DFT results

HSE06 gives Be on Ga's site next to Fe on Ga's site in β-Ga2O3 [C2/m] a total magnetization for charge state q = +1 of 3 Bohr magnetons, a total magnetization for charge state q = 0 of 4 Bohr magnetons, a total magnetization for charge state q = -1 of 5 Bohr magnetons and a total magnetization for charge state q = -2 of 4 Bohr magnetons.

HSE06 predicts that Sr substituting for Zr in monoclinic zirconium dioxide (remark: the host may rearrange around Sr_Zr(+2)) has a total magnetization for charge state q = +2 of 2 Bohr magnetons.

HSE06 predicts that a S-vacancy complex (V_Si–S_Si) in silicon has a total magnetization for charge state q = +1 of 1 Bohr magnetons and a total magnetization for charge state q = -1 of 1 Bohr magnetons.

HSE06 gives Al vacancy in alpha-Al2O3 [R-3c] (remark: v_Al can rearrange into a lower defect; another spin is within 0.1 eV) a total magnetization for charge state q = 0 of 3 Bohr magnetons.

HSE06 predicts that the F–F complex (F_i–F_C) in 4H-silicon carbide has a total magnetization for charge state q = +2 of 0 Bohr magnetons, a total magnetization for charge state q = +1 of 1 Bohr magnetons and a total magnetization for charge state q = 0 of 0 Bohr magnetons.

HSE06 predicts that the H–vacancy complex (H_i–V_As) in gallium(III) arsenide (remark: v_As–H_i can rearrange into a lower defect) has a total magnetization for charge state q = +2 of 0 Bohr magnetons and a total magnetization for charge state q = 0 of 0 Bohr magnetons.

HSE06 gives the vacancy–Fe complex (V_Ga–Fe_Ga) in gallium(III) nitride a total magnetization for charge state q = -3 of 5 Bohr magnetons.

HSE06 predicts that the H–vacancy complex (H_i–V_Ge) in zinc-blende SiGe (compositionally ordered alloy) (remark: v_Ge–H_i(-2) can rearrange into a lower defect) has a total magnetization for charge state q = -2 of 1 Bohr magnetons.